Computed values

| Compound | Space group | Case | Theory | Magnetic moment per atom [μB/atom] |
|---|---|---|---|---|
| Cr3Sn2Se6 | C2/m | - | r²SCAN | 0.91 |
| MgMn2P2O8 | P-1, no. 2 | - | r2SCAN+U | 0.00 |
| Pd2La6C | P2_1/c, no. 14 | - | r²SCAN | 0.00 |
| Ta2HfO7 | Ima2, no. 46 | - | r2SCAN+rVV10 | 0.00 |
| Cr2Y2Si2C | C2/m, no. 12 | - | r²SCAN | 0.00 |
| iron tetrachloride | Cmmm, no. 65 | - | r2SCAN+rVV10 | 0.00 |
| TaNaCs2Te4 | Fddd, no. 70 | - | r2SCAN+rVV10 | 0.00 |
| Cu5PtCo | R3m, no. 160 | (0001)-plane biaxial strain: +2.4%, cell clamped out of plane | PBEsol | 0.22 |